DFT results

Crystal & Symmetry & Method & Adsorption energy of atomic hydrogen on a surface anion [eV] \\
\hline
NaV2O4 (100) & No. 15 & r2SCAN+U & 0.03 \\